- Ca2PdZn7 (space group P-4m2): DFT-r2SCAN reflectance at 450 nm 68 %, reflectance at 550 nm 80 %, reflectance at 633 nm 84 %, reflectance at 650 nm 84 %
- AgIn2Al (space group R3m): DFT-r2SCAN reflectance at 450 nm 85 %, reflectance at 550 nm 84 %, reflectance at 633 nm 82 %, reflectance at 650 nm 82 %
- FeN2Se2 (space group C2/m): r2SCAN+rVV10 reflectance at 450 nm 34 %, reflectance at 550 nm 26 %, reflectance at 633 nm 36 %, reflectance at 650 nm 37 %
- ZrCo2Ge2 (space group I4/mmm): DFT-r2SCAN reflectance at 450 nm 42 %, reflectance at 550 nm 45 %, reflectance at 633 nm 44 %, reflectance at 650 nm 44 %